DFT results

DFT-HSE06 predicts that Au_Li in LiAuF4 [C2/c] (remark: further charges may be stable) has a transition level above valence band (+2/+1) of 0.01 eV, a transition level below conduction band (+2/+1) of 4.33 eV, a transition level above valence band (+1/0) of 2.24 eV and a transition level below conduction band (+1/0) of 2.09 eV. r2SCAN+U predicts that Rb2CrF6 [Fm-3m] has a vibrational free energy (50 K) of 45 meV/atom, a vibrational free energy (100 K) of 40 meV/atom, a vibrational free energy (200 K) of 22 meV/atom, a vibrational free energy (298 K) of -6 meV/atom, a vibrational free energy (600 K) of -131 meV/atom and a vibrational free energy (1000 K) of -355 meV/atom. r2SCAN+U shifted to the HSE06 gap predicts that Cu3Co9O16 [C222] has a refractive index at 589 nm (along a) of 2.65, a refractive index at 589 nm (along b) of 2.68 and a refractive index at 589 nm (along c) of 2.68. DFT (LDA) predicts that ScZrSi2As2 [P4mm] has a density of states within about 0.2 eV of the Fermi level of 0.507 states/eV per atom. DFT-r2SCAN gives Sr2In3 [Fdd2] a unscreened plasma energy of free electrons of 2.75 eV, a least unscreened plasma energy over polarisations of 2.33 eV, a lowest plasmon of 10.62 eV, a plasmonic quality −ε1/ε2 at 633 nm of 0.48, a sunlight absorbed by an opaque piece of 39 % and a daylight through a 10 nm film of 30 %. DFT-r2SCAN predicts that Mg3CrHf2N6 [C2/m] has a states at the Fermi level of 0.27 per eV per atom. HSE06+SOC predicts that In0.375Al0.625As0.9375Sb0.0625/GaAs on GaAs(001) has an electron barrier from the first layer into the second of -0.193 eV, a hole barrier from the first layer into the second of -0.065 eV, a theoretical first layer's gap of 1.562 eV and a theoretical second layer's gap of 1.304 eV. DFT-r2SCAN predicts that Ba2Pd2Ga [Fdd2] has a resistivity times mean free path along worst axis of 40.3 ×10⁻¹⁶ Ω m². DFT-r2SCAN gives AgCu2TaS4 [I-42m] a mean Bader basin volume (Ag) of 20.6 Å³, a mean Bader basin volume (Cu) of 13.7 Å³, a mean Bader basin volume (Ta) of 15.0 Å³ and a mean Bader basin volume (S) of 24.5 Å³. r2SCAN+rVV10 gives Rb4RhAsCl12 [P4/mmm] a field gradient Vzz (Rb) of -1.07 ×10²¹ V/m², a field gradient's asymmetry (Rb) of 0.52, a quadrupole coupling size (Rb) of 3.44 MHz, a highest NQR line (Rb) of 1.80 MHz, a field gradient Vzz (Rh) of -3.53 ×10²¹ V/m² and a field gradient's asymmetry (Rh) of 0.00. DFT-r2SCAN predicts that M-EuTaO4 (T = 600 K) has a frequency below which heat is carried (50%) of 68 cm-1 and a frequency below which heat is carried (90%) of 373 cm-1. DFT-r2SCAN predicts that Mg5Pt6Ag [Immm] has a states at the Fermi level of 0.26 per eV per atom. DFT-r2SCAN predicts that Mo3NiRh4 [I4/mmm] has a width of hyperbolic range of 0.00 eV and a mean interband ε2 from 800 to 2500 nm of 72. LDA+SOC predicts that BaSr3O4 [Pm-3m] ((001) biaxial strain, ε = -1%) (remark: without LO-TO splitting) has a highest zone-center phonon frequency of 317 cm-1. DFT-PBEsol gives Nb4MoSi3C8 [P3m1] a volume of 12.4 Å³/atom. OFR2 gives Hf2ZrTiN2 [Amm2] a formation energy of -1.41 eV/atom. DFT-HSE06 predicts that KSrPO4 [Pnma] has a theoretical least direct gap of 7.10 eV and a theoretical band gap with spin-orbit coupling of 7.10 eV. r2SCAN+D3(BJ) gives YInO3 [Pnma] ((010) biaxial strain, ε = +0.8%) a lowest optical phonon at the zone centre (negative if imaginary) of 11.88 cm⁻¹, a mean electronic relative permittivity of 4.232 and a long-wavelength refractive index (mean over directions) of 2.057. HSE06+SOC gives valence-band holes in C2H10Li2N2O8S2 [C2/c] (remark: The holes are so heavy that they may hop rather than move in bands, which the calculation assumes) a Seebeck coefficient at 600 K (doping 1e+18 per cm³) of 887 μV/K, a Seebeck coefficient at 600 K (doping 1e+19 per cm³) of 688 μV/K, a Seebeck coefficient at 600 K (doping 1e+20 per cm³) of 490 μV/K and a Seebeck coefficient at 600 K (doping 1e+21 per cm³) of 292 μV/K. DFT-HSE06 gives Ca2MgMoO6 [P-1] (at the lattice parameters of Sr2MgMoO6) an onset of strong absorption (10 per μm) of 4.103 eV, a reflectance at 589 nm of 14.37 %, a refractive index at 589 nm of 2.221, an extinction coefficient at 589 nm of 0.000, a refractive index at 193 nm of 1.544 and an extinction coefficient at 193 nm of 0.721. DFT-r2SCAN predicts that Ca2V2O7 [P-1] (T = 300 K) has a lattice thermal conductivity (a) of 2.8 W/(m K), a lattice thermal conductivity (b) of 2.3 W/(m K) and a lattice thermal conductivity (c) of 2.1 W/(m K). DFT-r2SCAN predicts that Vac_Te^{0} in IrTe2 [C2/m] (4i site at (0.22, 0, 0.74), Te-rich conditions) has a unrelaxed formation energy of 2.93 eV and a change of net moment of 0.0 μB. DFT-r2SCAN gives Sc2HfZn [P4/mmm] a log moment slope with log volume of 6.92 and a hydrostatic bulk modulus of 79.7 GPa. DFT-r2SCAN predicts that Fe3Pt12Zn [P4/mmm] has a net magnetic moment of 0.00 μB/atom.